With DFT (PBE), we obtain for Ba3Au (space group R-3m, #166) a unit-cell volume (hexagonal axes) of 653.3 Å³ and a number of atoms in the cell of 12. With BEEF-vdW, we obtain for Ti3W4 (space group R-3m, #166) a volume of the conventional unit cell (hexagonal axes, 21 atoms) of 341.1 Å³. Calculations on C15H14BrMnN2O3S (space group P-1, #2) with r2SCAN+rVV10 yield a unit cell volume (74 atoms) of 781.4 Å³. Calculations on Ge2Sn2STe3 (space group P4/mmm) with DFT (PBEsol) yield a unit cell volume of 213.2 Å³ and a number of formula units Z of 1. With EAM (force field), we obtain for TiNi2 (space group Fmmm, #69) (remark: doubtful: it relaxed to a cell whose proportions differ from the given one's by over 8%) a cell volume (Z = 4) of 157.1 Å³. Calculations on RhPtO4 (space group Cmmm) with DFT (PBEsol) yield a volume of the conventional unit cell of 126.5 Å³, a number of atoms in the cell of 12 and a volume per atom of 10.54 Å³. With r2SCAN+rVV10, we obtain for Cs3Sn2Cl7 (space group I4/mmm, #139) a unit-cell volume of 851.8 Å³ and a number of atoms in the cell of 24. With r2SCAN+D3(BJ)+SOC, we obtain for B2 AgBr a unit cell volume (Z = 1) of 44.13 Å³. Calculations on CsVAsPS7 (space group P1) with HSE06 hybrid DFT yield a volume of the conventional unit cell of 304.6 Å³ and a number of formula units Z of 1. With r2SCAN+U, we obtain for TlCrMoF6 (space group C2/c, #15) a unit cell volume (36 atoms) of 650.5 Å³. With PBE0, we obtain for Dy2Pt2O7 (space group Fd-3m, #227) a unit cell volume of 1044 Å³, a number of formula units Z of 8 and a volume per atom of 11.86 Å³. With MACE-MPA-0 (machine-learned potential), we obtain for CoAl (space group P4/mmm, #123) a volume of the unit cell (Z = 1) of 23.16 Å³ and a volume per atom of 11.58 Å³. With r2SCAN meta-GGA, we obtain for wurtzite AlN (space group P63mc, #186) a conventional cell volume of 41.62 Å³ and a number of atoms in the cell of 4. With r2SCAN+SOC, we obtain for Cs2PdClBr3 (space group Amm2, #38) a volume of the conventional unit cell of 579.4 Å³ and a number of formula units Z of 2. With r2SCAN meta-GGA, we obtain for Hf2ZrAgN (space group P4/mmm) a unit cell volume of 86.65 Å³ and a number of formula units Z of 1. Calculations on ZnFeO2 (space group Pna21, #33) with r2SCANh yield a conventional cell volume (16 atoms) of 191.8 Å³.